First-principles data

When PtZn2Ga [P63/mmc, No. 194] is calculated with r²SCAN, the real relative permittivity (n² − k²) at 633 nm is 5.1 and the ε2 at 633 nm is 15.